Simulation summary

Task: estimate the r2SCAN, against HSE06's band edges result for a Ni atom occupying a Ti lattice site (Ni_Ti) in tetragonal BaTiO₃ in P4mm.
Answer: acceptor level above the VBM 0.97 eV and energy separation between the deepest defect level and the nearest band edge 0.97 eV

Q: What does r2SCAN, against HSE06's band edges give for a Mg atom occupying a Ga lattice site (Mg_Ga) in perovskite DyGaO₃ (remark: 4f levels left out)?
A: The acceptor level above the VBM is 0.84 eV and the energy separation between the deepest defect level and the nearest band edge is 0.84 eV.

Q: What does r2SCAN, against HSE06's band edges give for In on Sn's site in BaSnF6 in R-3?
A: The acceptor level above the VBM is 2.97 eV and the energy separation between the deepest defect level and the nearest band edge is 2.97 eV.

Q: What does r2SCAN, against HSE06's band edges give for a Rh atom occupying a Ge lattice site (Rh_Ge) in pyrite-type GeN₂?
A: The acceptor level above the VBM is 0.66 eV and the energy separation between the deepest defect level and the nearest band edge is 0.66 eV.

Task: estimate the r2SCAN, against HSE06's band edges result for Cu on Mg's site in Mg2Si2As3P in C2.
Answer: acceptor level above the VBM 0.75 eV, energy separation between the deepest defect level and the nearest band edge 0.75 eV, defect emission peak energy 0.98 eV and classical capture barrier 2.40 eV

Task: estimate the r2SCAN, against HSE06's band edges result for a Ge atom occupying an As lattice site (Ge_As) in cristobalite-type BAsO₄.
Answer: acceptor level above the VBM 2.46 eV

Task: estimate the r2SCAN+rVV10, against HSE06's band edges result for a Li atom occupying a Mg lattice site (Li_Mg) in Mg₃CrN₄ in I4̄2m.
Answer: acceptor level above the VBM 0.60 eV, energy separation between the deepest defect level and the nearest band edge 0.60 eV and classical capture barrier 1.44 eV

Task: estimate the r2SCAN, against HSE06's band edges result for a Fe atom occupying a Ga lattice site (Fe_Ga) in hexagonal Ga₂S₃.
Answer: acceptor level above the VBM 1.47 eV and energy separation between the deepest defect level and the nearest band edge 1.46 eV

Task: estimate the a hydrogen-like model (on r2SCAN+rVV10's band mass) result for a Mg atom occupying a Sb lattice site (Mg_Sb) in Sb₂Se₂S in R3̄m (remark: a hydrogen-like estimate).
Answer: acceptor level above the VBM 0.00 eV and energy separation between the deepest defect level and the nearest band edge 0.00 eV